LaIr2B2 (Fddd), spin-orbit: if heavy
functional: the Boltzmann equation for a metal (on r2SCAN's electron-phonon coupling, with PBEsol's spin-orbit correction)
phonon-limited electrical resistivity at room temperature: 55.97 μΩ·cm
r2SCAN electron-phonon resistivity at room temperature in the lowest-resistivity direction, including any SOC correction: 35.38 μΩ·cm
ρ_max/ρ_min over directions (r2SCAN, SOC-corrected where applicable): 2.57
r2SCAN electron mean free path at room temperature, including any spin-orbit correction: 3.8 nm
electron transport relaxation time τ_tr at room temperature (Drude model, r2SCAN, incl. any SOC correction): 7.9 fs
r2SCAN square-wire resistivity ρ (w = 8 nm, T = 300 K, any SOC correction included): 45.6 μΩ·cm

CaGe₄O₉ (#5), Cl substitutional on O, 4c site (0.22, 0.67, 0.4), most favorable growth conditions for this defect
functional: r2SCAN with HSE06 band edges
E_f(q = +1, E_F = E_VBM): -1.74 eV
E_f(q = -1, E_F = E_VBM): 6.14 eV

SnReSSe₃ (#6)
functional: optB88-vdW
remark: doubtful: it includes the strain energy of another functional's geometry
enthalpy of formation: -0.24 eV per atom

CdBiO₃ (#146)
functional: LDA
enthalpy of formation: -1.09 eV per atom

YSc₃O₆ (#206)
functional: HSE
computed lowest direct bandgap: 5.48 eV
computed band gap including spin-orbit coupling: 5.43 eV
crystal density: 4.22 g/cm³
E_compound − E_competing phases: 33 meV atom⁻¹

Ru6Al4CuNi (P3m1)
functional: HSE
average DOS within approximately ±0.4 eV of the Fermi level: 0.519 states/eV per atom

CaSn₂O₃ (#62)
functional: r2SCAN+rVV10
band-gap shift per unit pressure: -132 meV/GPa
computed band-gap deformation potential dE_g/d ln V: 3.79 eV
computed logarithmic volume derivative of the minimum direct bandgap: 3.86 eV
inverse volume compressibility: 28.8 GPa

Ba₃Tm₂OsO₉ (#164)
functional: r²SCAN
enthalpy of formation: -2.97 eV per atom

Ca₃Ir₄Si₄ (#217)
functional: PBEsol + SOC
superconducting gap Δ: 0.38 meV
relative spread of the superconducting gap: 26 %
London penetration length: 130 nm
ξ: 71 nm
phonon-enhanced Sommerfeld coefficient: 27 mJ/(K² mol of formula units)
N(E_F) for both spins: 0.66 per eV per atom

pyrite-type MgTe₂, Br substitutional on Te
functional: r2SCAN+rVV10 with HSE06 band edges
(+/0) CTL above the VBM: 0.17 eV
(+/0) CTL below the CBM: 1.65 eV
(0/−) CTL above the VBM: 0.94 eV
(0/−) CTL below the CBM: 0.88 eV

AgHgSBr (#51), Au substitutional on Hg (site 1 of 2), x_Au = 25%
functional: HSE
computed widest gap in the density of states around E_F: 1.990 eV
computed E_LUMO − E_HOMO: 0.000 eV

Sn₄TiS₄Se₆ (#156), +0.75% (0001) biaxial strain
functional: r2SCAN+D3(BJ)
atomic volume: 24.4 Å^3/atom

GeO₂N (#6)
functional: r²SCAN
remark: signs depend on the cell's orientation
frequency-doubling coefficient d11: -1.42 pm/V
frequency-doubling coefficient d12: 0.37 pm/V
frequency-doubling coefficient d13: 0.13 pm/V
frequency-doubling coefficient d33: 0.07 pm/V
frequency-doubling coefficient d31: -0.04 pm/V
frequency-doubling coefficient d32: 0.03 pm/V

C18H26CuN4O4 (P-1)
functional: r2SCAN+rVV10
average electron effective mass: 47.00 mₑ

orthorhombic CaCl₂(100)/tetragonal BaTe₂(112) interface
functional: r2SCAN+rVV10
ideal work of separation (W_sep): 0.60 J/m²
shortest interatomic distance across the interface: 2.95 Å
interface dipole (ID): 1.81 eV

Ba3Te2S (P-3m1)
functional: r2SCAN+rVV10
average electron effective mass: 0.41 mₑ

AgScInAl (#47), +0.75% axial strain in the [010] direction
functional: MACE-MPA-0 (machine-learned potential)
strain-induced change in total energy: 0.236 meV atom⁻¹
σ (uniaxial, tension positive): 0.514 GPa

Ta2O5 (Cmcm), at 300 K
functional: r²SCAN
κ_ph ∥ a: 12 W m⁻¹ K⁻¹
κ_lat (b axis): 4.7 W m⁻¹ K⁻¹
lattice part of the thermal conductivity along c: 4.5 W m⁻¹ K⁻¹
experiment: Ta2O5 (phase not stated): thermal conductivity = 0.2 W/(m K) (thin film coating, photothermal displacement), thermal conductivity = 0.12 W/(m K) (cross-plane, 0.5-2.0 um sputtered film on silicon)

marcasite-type FeSe₂ (#58)
functional: LDA
computed energy gap: 0.30 eV
experiment: band gap = 0.9 eV

RbInNpCl6 (P42nm), 237Np Mössbauer spectrum
functional: r²SCAN
Np Mössbauer isomer shift with respect to NpAl₂: -4 mm/s

Ag8Cd16Al7HfO32 (I-42m)
functional: r²SCAN
total magnetic moment per atom: 0.00 μB/atom

KLi₂BO₃ (#62), (010) facet, Li termination above O
functional: r²SCAN
occupied surface-state energy relative to the VBM: 0.11 eV
azimuthally averaged tensile surface stress: 0.0 N/m

HfZrO₄ (#115), temperature: 300 K
functional: r²SCAN
Λ_median of heat-carrying phonons: 1.5 nm
median group velocity v_g of the heat carriers: 3.7 km/s
median τ of heat-carrying phonons: 0.35 ps

rhombohedral SrCN₂(011̄2) grown on cubic SrTiO₃(110)
functional: r2SCAN+rVV10 with HSE06 band edges
VBM of SrCN₂ relative to SrTiO₃: 0.49 eV
CBM of SrCN₂ relative to SrTiO₃: 1.56 eV

CdInAsS (#160), temperature: 300 K
functional: r2SCAN+rVV10
Λ_median of heat-carrying phonons: 200 nm
median group velocity v_g of the heat carriers: 2.0 km/s
median τ of heat-carrying phonons: 89 ps

HgPSeS₂ (#2)
functional: r2SCAN+rVV10
energy above the convex hull: 0.0 meV atom⁻¹
cohesive energy E_c: 2.89 eV per atom
crystal density: 5.11 g/cm³
formation energy per atom including spin-orbit coupling: -0.259 eV per atom

RbDyO₂ (#166), native O interstitial, under the most favorable growth conditions for the defect
functional: r2SCAN with HSE06 band edges
remark: further charges may be stable
ΔH_f (E_F = E_VBM + E_g/2): 2.11 eV

Ti₆SnBi (#200)
functional: r²SCAN
titanium electric field gradient (V_zz): 1.58 ×10²¹ V/m²
EFG asymmetry parameter η at the Ti site: 0.74
unsigned quadrupole coupling constant (QCC) of Ti: 9.42 MHz
highest nuclear quadrupole resonance frequency of titanium: 1.90 MHz
tin electric field gradient (V_zz): 0.00 ×10²¹ V/m²
bismuth electric field gradient (V_zz): 0.00 ×10²¹ V/m²

HfZrGe₂Sb₂ (#99)
functional: r²SCAN
d_NN(Ge–Ge): 2.70 Å
minimum Hf–Ge interatomic distance: 2.86 Å
minimum Zr–Ge interatomic distance: 2.89 Å
minimum Hf–Sb interatomic distance: 2.95 Å
minimum Zr–Sb interatomic distance: 2.96 Å

sphalerite-type CuF
functional: r2SCAN+D3
atomic volume: 13.5 Å^3/atom

Pt2InS3 (P-3m1)
functional: r²SCAN
atomic volume: 19.5 Å^3/atom

NbPd₁₄Ag (#123)
functional: r²SCAN
Fermi-level density of states: 0.82 per eV per atom